Simulation summary

Q: What does r2SCAN with HSE06 band edges give for the GdSi–Si(110) interface, with P segregated at the interface (remark: this method failed its lab check; 4f levels left out)?
A: The n-SBH is 0.47 eV and the p-SBH is 0.65 eV.

Q: What does r2SCAN+rVV10 give for ordered RbI<sub>0.6</sub>Br<sub>0.4</sub> (C2/m)?
A: The conduction-band effective mass is 0.37 m₀.

Q: What does GGA-PBEsol give for Mg<sub>2</sub>Ru<sub>5</sub>B<sub>4</sub> (Pbam)?
A: The electron–phonon coupling constant λ is 0.29, the relative contribution of the three lowest phonon branches to λ is 17 %, the superconducting critical temperature T<sub>c</sub> is 0.00 K, the anisotropic superconducting transition temperature is 0.25 K, the renormalized Sommerfeld coefficient γ<sub>0</sub>(1 + λ<sub>ep</sub>) is 13 mJ/(K² mol of formula units) and the total density of states at E<sub>F</sub> (spin up + spin down) is 0.40 per eV per atom.

Q: What does r²SCAN give for Ca<sub>2</sub>BiSbO<sub>6</sub> (R-3)?
A: The calculated minimum direct band gap is 3.52 eV and the calculated electronic band gap E<sub>g</sub> with SOC included is 2.79 eV.

Q: What does GGA-PBEsol give for Zr<sub>3</sub>Sn (P6<sub>3</sub>/mmc)?
A: The formation energy per atom is -0.42 eV per atom.

Task: estimate the r²SCAN result for Lu<sub>2</sub>(SO<sub>4</sub>)<sub>3</sub> (R-3c).
Answer: average on-site force constant of Lu 266 N/m, average on-site force constant of S 1286 N/m and average on-site force constant of O 381 N/m

Q: What does r²SCAN give for MgOs<sub>2</sub>O<sub>6</sub> (P4<sub>2</sub>/mnm)?
A: The Os–O nearest-neighbor distance is 1.93 angstrom and the Mg–O nearest-neighbor distance is 2.07 angstrom.

Q: What does r2SCAN+U give for Cs<sub>2</sub>MnV<sub>2</sub>O<sub>6</sub>Br<sub>2</sub> (Cmm2)?
A: The phonon free energy at 50 K is 52 meV/atom, the phonon free energy at 100 K is 46 meV/atom, the phonon free energy at 200 K is 25 meV/atom, the phonon free energy at 298 K is -5 meV/atom, the phonon free energy at 600 K is -135 meV/atom and the phonon free energy at 1000 K is -364 meV/atom.

Q: What does r²SCAN give for KPuO(PO<sub>4</sub>) (C2/c)?
A: The modulus of the Pu atomic spin moment with SO coupling is 3.30 Bohr magnetons and the total m<sub>s</sub> (with SOC) is 3.86 μB per formula unit.

Task: estimate the r²SCAN result for Mn3Sn (Fm-3m).
Answer: formation energy per atom -0.02 eV per atom

Q: What does r²SCAN give for amorphous Al52Si34Mg14 oxide (remark: a learned potential made the glass)?
A: The DC dielectric constant is 6.911.

Q: What does r²SCAN give for crawfordite (Na<sub>3</sub>Sr(CO<sub>3</sub>)(PO<sub>4</sub>))?
A: The single-crystal elastic constant C44 is 21.4 GPa, the single-crystal elastic constant C55 is 25.7 GPa, the single-crystal elastic constant C66 is 10.9 GPa, the single-crystal elastic constant C15 is -4.9 GPa, the single-crystal elastic constant C25 is 3.5 GPa and the single-crystal elastic constant C35 is -2.5 GPa.

Q: What does r²SCAN give for Nd<sub>2</sub>Ru<sub>3</sub>Ge<sub>5</sub> (Ibam)?
A: The formation energy per atom is -0.68 eV per atom.

Q: What does HSE06, as a correction to r2SCAN+rVV10 give for a (100)-oriented surface of Pb<sub>7</sub>SnTe<sub>8</sub> (Fm-3m)?
A: The HSE06 depth of the valence band maximum below the vacuum level is 4.30 eV and the surface hybrid-functional (HSE06) electron affinity at the most stable facet is 3.57 eV.

Q: What does r2SCAN with spin–orbit coupling give for conduction electrons in LaAlWO<sub>6</sub> (P312)?
A: The Seebeck coefficient at 600 K and a carrier concentration of 1e+18 cm⁻³ is -638 uV/K, the Seebeck coefficient at 600 K and a carrier concentration of 1e+19 cm⁻³ is -440 uV/K, the Seebeck coefficient at 600 K and a carrier concentration of 1e+20 cm⁻³ is -248 uV/K and the Seebeck coefficient at 600 K and a carrier concentration of 1e+21 cm⁻³ is -93 uV/K.

Q: What does HSE give for strontium nickel molybdate (Sr<sub>2</sub>NiMoO<sub>6</sub>) (I4/m)?
A: The calculated minimum direct band gap is 3.45 eV.